Computed values

[rigid-ion Morse (force field)] K2NiF4-type C2S: conventional cell volume = 154.0 Å³, number of atoms in the cell = 14, volume per atom = 11.00 Å³
[r²SCAN] ZnTe2O5 [#60]: unit cell volume (Z = 4) = 468.8 Å³
[r2SCAN+rVV10] PbCdSe2 [#156]: unit-cell volume = 233.7 Å³, number of atoms in the cell = 8
[r²SCAN] HfMn6Be6 [#12]: cell volume = 292.8 Å³, number of atoms in the cell = 26
[SevenNet-l3i5 (machine-learned potential)] CoCuSn8 [#21]: unit cell volume (20 atoms) = 474.9 Å³
[GGA-PBE] magnesium germanium nitride [#160]: unit cell volume (hexagonal axes) = 147.7 Å³, number of atoms in the cell = 12, volume per atom = 12.31 Å³
[GGA-PBE] CdZnSiO4 [#51]: volume of the unit cell (Z = 2) = 159.3 Å³
[r2SCAN+rVV10] tellurium trioxide [#11]: cell volume (40 atoms) = 500.0 Å³